DFT results

When La2 Pd1 Zn1 in #11 is calculated with r²SCAN, the modulus of rigidity is 9.4 GPa, the Young modulus is 26.5 GPa, the Poisson's ratio (μ) is 0.41, the theoretical density is 7.00 g/cc, the bulk modulus is 47.6 GPa and the AU is 2.7.